r2SCAN+U shifted to the HSE06 gap predicts that ferric potassium sulfate (#147) has a threshold energy for direct absorption of 1 per micrometer of 3.83 eV, a theoretical blueshift of the absorption onset from the bandgap of 0.10 eV, a threshold energy for direct absorption of 10 per micrometer of 3.90 eV, a direct absorption coefficient at 589 nm of 0.00 per μm and a limiting efficiency of a 0.5-micrometre-thick solar cell based on the direct absorption spectrum of 0.3 %.